First-principles data

Crystal & Symmetry & Method & Result \\
\hline
Sr3AsN & Pm-3m & r²SCAN+rVV10 & cell volume V (5 atoms) 129.9 Å³ \\
Pt3Cd2 & P-3m1 & HSE06 & volume of the unit cell (5 atoms) 83.23 Å³; volume per atom 16.65 Å³ \\
lead sulfide (PbS) & P6₃/mmc & MACE-MPA-0 (machine-learned potential) & volume of the unit cell (Z = 2) 110.3 Å³; volume per atom 27.57 Å³ \\
LiBiSe2 & R-3m & r²SCAN+rVV10 & unit cell volume (hexagonal axes, Z = 3) 286.6 Å³ \\
MoNa₃O₄Cl & P4/nmm & RPBE & unit cell volume (Z = 2) 332.8 Å³; volume per atom 18.49 Å³ \\
K2NiF4-type Ca₂SiO₄ & - & WC & volume of the unit cell (Z = 2) 148.7 Å³ \\
Zn₂Cd₂S₃Te & Pm & PBEsol & volume of the unit cell 191.6 Å³; number of formula units Z 1; volume per atom 23.94 Å³ \\
BiLaRb₂Te₂S₂ & P2/m & PET-OMAD-S (machine-learned potential) & cell volume V (8 atoms) 276.1 Å³ \\
mercury zinc telluride (Hg₃Zn₂Te₅) & Cm & PET-OMat-S (machine-learned potential) & volume of the conventional unit cell 675.1 Å³; number of formula units Z 2 \\
lanthanum aluminum germanide (La₃Al₄Ge₂) & P6̄2m & SevenNet-l3i5 (machine-learned potential) & cell volume V (Z = 1) 209.8 Å³ \\
Li₄Ge₄As₃P & R3m & HSE06 & unit cell volume (hexagonal axes) 716.5 Å³; number of atoms in the cell 36 \\
Ti3Si3N8 & Pm & PBE & unit cell volume (14 atoms) 172.6 Å³ \\